DFT results

| compound | symmetry | functional | result |
|---|---|---|---|
| Na2B2ZrO6 | R-3m | hybrid DFT (HSE06) | cell volume V (hexagonal axes, 33 atoms) 385.4 Å³; volume per atom 11.68 Å³ |
| Hf4SnS7Se3 | P3m1 | rev-vdW-DF2 | unit-cell volume 346.6 Å³; number of formula units Z 1 |